r2SCAN+rVV10 gives ScAl3(100) [Pm-3m] on BaHfN2(001) [P4/nmm] a shortest nearest-neighbor distance across the interface of 2.30 Å and an interfacial dipole shift of 3.35 eV.